{"compound": "Sc7GaN8", "space_group": "I4/mmm", "method": "SevenNet-l3i5+D3(BJ) (machine-learned potential)", "conventional cell volume [Å³]": 354.4, "number of formula units Z": 2}
{"compound": "Al3Mo2B2", "space_group": "No. 65", "method": "GGA-PBEsol", "conventional cell volume [Å³]": 168.4, "number of formula units Z": 2}
{"compound": "Zn4CsAsP2", "space_group": "No. 123", "method": "HSE", "conventional cell volume (Z = 1) [Å³]": 180.5}
{"compound": "NbBiBa2O6", "space_group": "No. 38", "method": "r²SCAN", "conventional cell volume [Å³]": 338.5, "number of formula units Z": 2, "volume per atom [Å³]": 16.92}
{"compound": "Ag3POSe3", "space_group": "No. 8", "method": "HSE", "conventional cell volume (16 atoms) [Å³]": 375.3}
{"compound": "demicheleite-(Br) (BiSBr)", "method": "PBE+D3(BJ)", "conventional cell volume (12 atoms) [Å³]": 321.6}
{"compound": "LiMg4GaO6", "space_group": "C2/m", "method": "HSE", "conventional cell volume (24 atoms) [Å³]": 217.7}
{"compound": "FeLaS3", "space_group": "No. 221", "method": "SevenNet-0 (machine-learned potential)", "conventional cell volume [Å³]": 92.10, "number of atoms in the cell": 5}
{"compound": "Ti5AlSb2", "space_group": "I4/mcm", "method": "r²SCAN", "conventional cell volume (Z = 4) [Å³]": 569.6}
{"compound": "MnTi2O6", "space_group": "Pbcn", "method": "r2SCAN+U", "conventional cell volume (Z = 4) [Å³]": 355.7}
{"compound": "PdYP", "space_group": "No. 216", "method": "rSCAN", "conventional cell volume [Å³]": 241.9, "number of formula units Z": 4}
{"compound": "Cd2B5O9At·H2O", "space_group": "No. 1", "method": "r²SCAN", "conventional cell volume (20 atoms) [Å³]": 219.2}
{"compound": "RhIrMoTa", "space_group": "No. 47", "method": "HSE", "conventional cell volume (Z = 1) [Å³]": 59.89}
{"compound": "Ge4Si", "space_group": "Imm2", "method": "r²SCAN", "conventional cell volume (20 atoms) [Å³]": 444.1}
{"compound": "ZrSnS4", "space_group": "P-4m2", "method": "GGA-PBE", "conventional cell volume (Z = 1) [Å³]": 134.3}
{"compound": "ScMgZrCu", "space_group": "P4mm", "method": "r²SCAN", "conventional cell volume (4 atoms) [Å³]": 78.92}